Compound & Symmetry & System & Theory & Remark & Electron effective mass [mₑ] & experiment \\
\hline
trigonal mercuric selenide & P3221 & +1.6% axial strain in the [1-100] direction & DFT (r2SCAN) & doubtful: two programs disagree under PBEsol & 0.61 & unstrained HgSe (zinc blende, F-43m): electron mass = 0.03 m_e \\